rhombohedral Bi3ScS6 [R-3, No. 148] by r2SCAN+rVV10 -> mass per unit volume 5.51 g/cm^3, energy relative to the most stable decomposition products 61 meV/atom, cohesive energy of the solid 3.84 eV per atom